compound  symmetry  case  functional  γ_surf [J m-2]
ScCo  Pm-3m  (100) surface, ending in half a plane of Co over Sc  DFT-r2SCAN  2.2
orthorhombic Ca2ScO3  Immm  (010)-oriented surface  r²SCAN+rVV10  0.8